Computed values

compound & functional & remark & result \\
\hline
β-gallia-structured Ga$_2$O$_3$(010) covered by Re(0001) & r2SCAN+rVV10 & this method failed a lab check: a work of adhesion's change between two substrates & work of separation 2.40 J/m^2; work of adhesion (limited to the metal's work of cohesion) 2.40 J/m^2; Young's contact angle 105 deg \\
CaMoO$_4$(001) [I4$_1$/a]/HfO$_2$(110) [Fm$\bar{3}$m] junction & r2SCAN+rVV10 & - & work of separation 1.03 J/m^2; closest atomic contact across the interface 2.23 angstrom; interface dipole (ID) 0.32 eV \\
I4/mcm V5Si3(110) on P63/mmc Ru(0001) & r2SCAN+rVV10 & - & work of separation 5.55 J/m^2; closest atomic contact across the interface 2.39 angstrom; CPD -1.06 eV \\
Sr-terminated SrMoO$_3$(001) covered by Au(111) & r2SCAN+rVV10 & - & work of separation 1.50 J/m^2; work of adhesion (limited to the metal's work of cohesion) 1.50 J/m^2; Young's contact angle 77 deg; separation between the metal and substrate slabs 2.90 angstrom \\